Q: What does r2SCAN+rVV10 give for Y8SiBi5 in I-4?
A: The Y 4d partial density of states at the Fermi level per eV per Y atom is 0.70, the Si 3p partial density of states at the Fermi level per eV per Si atom is 0.11, the Bi 6s partial density of states at the Fermi level per eV per Bi atom is 0.005 and the Bi 6p partial density of states at the Fermi level per eV per Bi atom is 0.099.

Q: What does DFT-LDA give for an indium-on-germanium substitution (In_Ge) in clinopyroxene CaZnGe2O6 in C2/c (1 in every 8 substituted)?
A: The total magnetic moment per cell is 1.001 Bohr magnetons and the highest spin moment of any atom is 0.201 Bohr magnetons.

Q: What does DFT (PBEsol) give for LiMgYAg in Pmm2 ((2+2) SL)?
A: The mean atomic volume is 21.0 A^3/atom.

Task: estimate the r2SCAN+rVV10 result for pyrargyrite silver thioantimonite.
Answer: mean energy of the filled sulfur 3p states measured from the valence band edge -3.76 eV

Q: What does DFT (r2SCAN) give for LiNbO3-type zinc metastannate (remark: signs depend on the cell's orientation)?
A: The d15 coefficient is -5.8 pC/N, the d22 coefficient is -0.4 pC/N, the d31 coefficient is -1.7 pC/N and the d33 coefficient is -0.4 pC/N.

Q: What does DFT (r2SCAN) give for triclinic calcium arsenate fluoride apatite (100) (outermost layer half a plane of Ca, subsurface 2 O, O and Ca3As3O4F)?
A: The average surface stress (fxx + fyy)/2 (positive in tension) is 0.7 N/m.

Q: What does r2SCAN+rVV10 give for cubic La (100) on top of tetragonal LaOBr (001)?
A: The shortest interatomic distance across the interface is 3.20 angstrom and the interfacial dipole energy is -0.35 eV.

Task: estimate the DFT (r2SCAN) result for La2IrGe3 in Pmm2.
Answer: imaginary part of the dielectric constant due to interband transitions at 0.5 eV 58, imaginary part of the dielectric constant due to interband transitions at 0.75 eV 36, imaginary part of the dielectric constant due to interband transitions at 1 eV 30, imaginary part of the dielectric constant due to interband transitions at 1.25 eV 23, imaginary part of the dielectric constant due to interband transitions at 1.5 eV 20 and imaginary part of the dielectric constant due to interband transitions at 2 eV 18

Task: estimate the DFT (r2SCAN) result for FeIrAl2 in Fm-3m.
Answer: K0 186 GPa

Task: estimate the r2SCAN shifted to the HSE06 gap result for Na2FeGeS4 in I-4.
Answer: refractive index n (λ → ∞) 2.09, high-frequency dielectric constant ε∞ 4.39, index of refraction n for 589 nm light 2.22, optical anisotropy Δn in the long-wavelength limit 0.059, birefringence (λ = 589 nm) 0.063 and Abbe coefficient 7.7

Q: What does DFT (r2SCAN) give for ScZrPd in Cmcm?
A: The zz component of the Sc electric-field-gradient tensor in its principal axis system is -0.45 ×10²¹ V/m², the Sc-site field-gradient asymmetry parameter is 0.19, the magnitude of the Sc quadrupole coupling constant is 2.40 MHz, the maximum scandium nuclear quadrupole resonance (NQR) frequency is 0.512 MHz, the zz component of the Zr electric-field-gradient tensor in its principal axis system is 8.26 ×10²¹ V/m² and the Zr-site field-gradient asymmetry parameter is 0.36.

Task: estimate the DFT (r2SCAN) result for Zr4Fe4Si7 in I4/mmm.
Answer: R at λ = 450 nm 49 %, R at λ = 550 nm 48 %, R at λ = 633 nm 52 % and R at λ = 650 nm 52 %